Simulation summary

Calculations on La<sub>3</sub>SbS<sub>5</sub>Cl<sub>2</sub> in Cc, #9 with r²SCAN+rVV10 yield a zz component of the Sb electric-field-gradient tensor in its principal axis system of -24.4 ×10²¹ V/m², an EFG asymmetry (Sb) of 0.24, an absolute value of the nuclear quadrupole coupling constant of antimony of 321 MHz and a highest NQR transition frequency for Sb of 95.2 MHz.
With r²SCAN, we obtain for Cs9Tl4O3 in I23 a calculated E<sub>gap</sub> with SO coupling of 0.29 eV.
With HSE06 with spin–orbit coupling, we obtain for p-type carriers in xenotime yttrium phosphate in I4<sub>1</sub>/amd, #141 a S at carrier concentration 1e+18 cm⁻³ and T = 600 K of 799 uV/K, a S at carrier concentration 1e+19 cm⁻³ and T = 600 K of 601 uV/K, a S at carrier concentration 1e+20 cm⁻³ and T = 600 K of 405 uV/K and a S at carrier concentration 1e+21 cm⁻³ and T = 600 K of 227 uV/K.
As measured, ZrBr3 (P63/mcm) has a density of 4.52 g/cm³ (hexagonal). Calculations on zirconium tribromide in P6<sub>3</sub>/mcm, #193 with r²SCAN+rVV10 yield a shear modulus μ of 11.2 GPa, a Young's modulus (Y) of 27.3 GPa, a Poisson's ratio ν of 0.22, a density ρ of 4.49 g/cc, a bulk modulus B of 14.0 GPa and an A<sub>U</sub> of 2.1.
Calculations on Hf<sub>2</sub>Rh<sub>3</sub>Ga in P-3m1, #164 with r²SCAN yield a Drude plasma frequency of 3.33 eV, a root mean square (RMS) electron velocity on the Fermi surface of 2.87 ×10⁵ m/s, a ρ·λ of 14.0 ×10⁻¹⁶ Ω m², a min. plasma freq. of 3.31 eV, a maximum plasma energy ħω_p of 3.39 eV and a product of resistivity and electron mean free path along the most favourable axis of 13.2 ×10⁻¹⁶ Ω m².
Calculations on the Ag<sub>16</sub>PdTa<sub>15</sub>O<sub>47</sub>F(01-1) surface in P1, #1 with r²SCAN (remark: may be polar) yield a surface energy of 1.19 J/m^2.
Calculations on Fe<sub>Nb</sub> in gallium niobate in C2/m, #12 with r²SCAN with HSE06 band edges yield an unpaired electron number in the q = +3 state of 0.00, an unpaired electron number in the q = +1 state of 4, an unpaired electron number in the q = 0 state of 3, an unpaired electron number in the q = -1 state of 4 and an unpaired electron number in the q = -2 state of 5.
Calculations on BaSr2ZnSi2O8 in P-3m1 (-2.25% biaxial strain in the (11-20) plane, other dimensions held) with GGA-PBEsol yield a lowest zone-center optical phonon frequency (negative if imaginary) of -26.99 1/cm, an average high-frequency dielectric constant of 3.595 and a direction-averaged n(0) of 1.896.